Calculated properties

formula & space group & system & functional & remark & result \\
\hline
cubic O$_{8}$Sr$_{6}$Zr & Fm$\bar{3}$m & - & Boltzmann equation in the hybrid HSE06 & - & proportion of lattice thermal conductivity due to interband phonon tunnelling at 300 K (Boltzmann transport, HSE06) 8.16 %; ratio of maximum to minimum directional lattice thermal conductivity at 300 K from the Boltzmann transport equation with HSE06 1.00; lattice contribution to the thermal conductivity at 300 K, minimized over direction (Boltzmann equation, HSE06 hybrid functional) 4.47 W/(m·K); mean phonon Γ/ω (HSE06, 300 K) 2.8 %; average lattice thermal conductivity at 300 K (HSE06) 4.47 W/(m·K) \\
trigonal SeTeZn$_{2}$ & P3m1 & - & SG4 & - & lowest optical phonon frequency at Γ (imaginary shown as negative) 29.98 cm-1 \\
Y3ZnAlIn & I4/mmm & - & r2SCAN+SOC & - & cell volume per atom 24 Å^3/atom \\
trigonal AlHf$_{2}$Ni$_{6}$ & P$\bar{3}$m1 & - & DFT (r2SCAN) & - & imaginary part of the dielectric constant due to interband transitions at 0.5 eV 80; imaginary part of the dielectric constant due to interband transitions at 0.75 eV 49; imaginary part of the dielectric constant due to interband transitions at 1 eV 42; imaginary part of the dielectric constant due to interband transitions at 1.25 eV 34; imaginary part of the dielectric constant due to interband transitions at 1.5 eV 30; imaginary part of the dielectric constant due to interband transitions at 2 eV 24 \\
Y2Pd2Ag3 & C2/m & - & DFT (r2SCAN) & - & bare conduction-electron plasma energy E$_{p}$ 4.21 eV; lowest principal unscreened plasma frequency 3.39 eV; energy of the lowest plasmon mode 10.27 eV; LSPR quality factor −ε′/ε″ (λ = 633 nm) 0.24; solar absorptance at zero transmittance 42 %; light transmittance τ$_{v}$ of a 10 nm layer 35 % \\
hexagonal Ga$_{2}$LaNi$_{4}$Y & P$\bar{6}$m2 & - & DFT (r2SCAN) & - & formation energy -0.5 eV/atom \\
Sn3GeSi6 & R3m & +3.38% shear strain between [0001] and [11-20] & DFT (r2SCAN) & - & strain energy per atom 3.799 meV atom⁻¹; shear stress σ$_{s}$ 1.468 GPa \\
cubic double perovskite Ba$_{2}$O$_{6}$ReZn & - & - & DFT (r2SCAN) & - & ∂E$_{g}$/∂p -1.5 meV/GPa; theoretical volumetric deformation potential of the energy gap 0.21 eV; theoretical dE_g^dir/d ln V 0.14 eV; logarithmic volume derivative of the magnetic moment 0.11; incompressibility K 143 GPa \\
hexagonal Br$_{9}$Cr$_{2}$Rb$_{3}$ & P6$_{3}$/mmc & - & r2SCAN+U+rVV10 & - & mean Rb Bader volume 28.4 Å3; mean Cr Bader volume 10.1 Å3; mean Br Bader volume 35.5 Å3 \\
MgInAl & P4/nmm & (100) surface, 6.2 Å film & HSE12s & doubtful & density of states N(E) averaged over approximately E$_{F}$ ± 0.2 eV 0.348 states/eV per atom \\
trigonal CCuPd & P$\bar{3}$ & - & DFT (r2SCAN) & - & net spin moment 0.0 μB per atom \\
monoclinic Co$_{2}$LiO$_{4}$ & C2/c & - & r2SCAN+U & - & conduction-band effective mass 22° off the bc-plane normal 6.6 m_e; electron effective mass at 22° from the c axis 10 m_e; electron effective mass along b 11 m_e \\
La6CN2 & C2/m & - & r2SCAN+rVV10 & - & exfoliation energy normalised by in-plane area 80.4 meV Å⁻²; E$_{exfoliation}$ 318 meV atom⁻¹; monolayer DOS at E$_{F}$ 0.62 per eV per atom; Φ$_{monolayer}$ 3.51 eV; net magnetic moment of the monolayer 1.01 μB per formula unit \\
Ba4PtTi2O10 & Cmce & at 300 K & DFT (r2SCAN) & - & median mean free path (MFP) of heat-conducting phonons 13 nm; median speed of heat-carrying phonons 2.3 km s⁻¹; κ-weighted median phonon relaxation time 5.4 ps \\
monoclinic PoSe$_{3}$Sn$_{4}$ & Pm & - & r2SCAN+rVV10 & - & Sn–Se nearest-neighbor distance 2.74 Å; Sn–Po nearest-neighbor distance 3.00 Å \\
orthorhombic Cs$_{2}$MnTe$_{2}$ & Ibam & - & r2SCAN+rVV10 shifted to the HSE06 gap & - & long-wavelength refractive index 2.13; high-frequency dielectric constant 4.52; refractive index n (λ = 589 nm) 2.26; long-wavelength birefringence 0.119; birefringence Δn at 589 nm 0.164; Abbe number 10 \\